C$_{16}$H$_{20}$NiO$_{10}$ [No. 2]; r2SCAN+rVV10; average nickel spin moment with its induced spin polarisation included 2 μB
CsSmZnTe$_{3}$ [No. 63]; r2SCAN+rVV10 and r2SCAN; hole polaron coupling constant (Froehlich alpha) 1.68; polaron binding energy for holes 28 meV; polaronic hole mass 0.63 m_e; mean longitudinal optical phonon energy 17 meV
Ta$_{3}$Co$_{3}$C [No. 227]; PBEsol+DMFT at 600 K with a fixed double counting; magnetic-ion contribution to the states at the poorer edge of the DMFT gap (0 if there is no gap or a wide band sets it) 0.00 %
MnFe4N5 [R3m]; r2SCAN+DMFT at 600 K, paramagnetic; paramagnetic DMFT band gap 0.0 eV